Simulation summary

Fr$_{3}$Al$_{2}$H$_{9}$ (P6$_{3}$/mmc, No. 194) by HSE06 hybrid DFT → computed electronic band gap 4.05 eV
C7H2Ag2O6 (C2/c) by r2SCAN+rVV10 → computed electronic band gap 1.89 eV